formula & space group & functional & result \\
\hline
Cu3OF5 & P-1 & r2SCAN & a-axis electron effective mass 2.6 mₑ; electron effective mass at 12° from the normal to the ab plane 21 mₑ; electron effective mass m* along a direction tilted 4° from the reciprocal axis b* 47 mₑ \\
C$_{5}$H$_{10}$BrN$_{3}$O & P-1, No. 2 & r2SCAN+rVV10 & electron effective mass m* along a direction tilted 9° from the reciprocal axis b* 1.5 mₑ; electron effective mass m$_{e}$* at 8° to [101] 2.0 mₑ; electron effective mass m$_{e}$* at 4° to [10−1] 45 mₑ \\
C$_{7}$H$_{5}$FO$_{3}$ & P2$_{1}$/c, No. 14 & r2SCAN+rVV10 & m$_{e}$* (5° from [001]) 2.4 mₑ; electron effective mass along [010] 2.9 mₑ; m$_{e}$* at 5° from the (100) plane normal 5.6 mₑ \\
Na$_{2}$GaAlSe$_{4}$ & I-4, No. 82 & r2SCAN+rVV10 & m$_{e}$* in the ab plane 0.25 mₑ; electron effective mass along the c axis 0.27 mₑ \\
ReO$_{2}$F$_{3}$ & P2$_{1}$/c, No. 14 & r2SCAN+rVV10 & electron effective mass along [010] 16 mₑ; electron effective mass m$_{e}$* at 9° to [101] 34 mₑ; conduction-band effective mass at 25° from the a axis 44 mₑ \\
Ba$_{5}$Al$_{2}$As$_{6}$ & Pbam, No. 55 & r2SCAN+rVV10 & electron effective mass along the c axis 0.26 mₑ; electron effective mass along [010] 0.38 mₑ; a-axis electron effective mass 1.3 mₑ \\
Na$_{2}$Li$_{2}$ZrO$_{4}$ & C2/m, No. 12 & r2SCAN & conduction-band effective mass at 16° from the a axis 0.59 mₑ; electron effective mass at 16° from the normal to the ab plane 0.69 mₑ; electron effective mass along [010] 0.83 mₑ \\
Ca$_{4}$PS$_{2}$Cl & I4/mmm, No. 139 & r2SCAN & m$_{e}$* in the ab plane 0.38 mₑ; electron effective mass along the c axis 0.61 mₑ \\
ordered Ga$_{0.25}$Al$_{0.75}$N & Cm, No. 8 & r2SCAN & electron effective mass at 31° from the normal to the ab plane 0.28 mₑ; electron effective mass along [010] 0.29 mₑ; conduction-band effective mass at 31° from the a axis 0.30 mₑ \\
RhSBr & C2/m, No. 12 & r2SCAN+rVV10 & m$_{e}$* (3° from [001]) 0.23 mₑ; electron effective mass along [010] 0.87 mₑ; m$_{e}$* at 3° from the (100) plane normal 1.5 mₑ \\
Cs$_{2}$HoTmSe$_{4}$ & P2/m, No. 10 & r2SCAN+rVV10 & electron effective mass along [010] 0.41 mₑ; conduction-band effective mass at 3° from the a axis 0.42 mₑ; electron effective mass at 3° from the normal to the ab plane 0.54 mₑ \\
C$_{6}$H$_{18}$B$_{10}$O$_{2}$ & P-1, No. 2 & r2SCAN+rVV10 & electron effective mass m$_{e}$* at 15° to [110] 4.2 mₑ; electron effective mass m$_{e}$* at 7° to [01−1] 7.6 mₑ; electron effective mass m$_{e}$* at 16° to [1−10] 9.2 mₑ \\
BaSr$_{2}$S$_{3}$ & Immm, No. 71 & r2SCAN+rVV10 & a-axis electron effective mass 0.41 mₑ; electron effective mass along the c axis 0.43 mₑ; electron effective mass along [010] 0.46 mₑ \\
UBrF$_{2}$ & Cmcm, No. 63 & r2SCAN+U & a-axis electron effective mass 3.4 mₑ; electron effective mass along [010] 7.1 mₑ; electron effective mass along the c axis 9.8 mₑ \\
C14H10BrN3O3 & P1 & r2SCAN+rVV10 & conduction-band effective mass at 2° from the a axis 6.3 mₑ; m$_{e}$* (⊥ ac) 8.4 mₑ \\
BaCo$_{2}$O$_{4}$ & Pmmn, No. 59 & r2SCAN+U & electron effective mass along the c axis 0.84 mₑ; electron effective mass along [010] 0.99 mₑ; a-axis electron effective mass 1.7 mₑ \\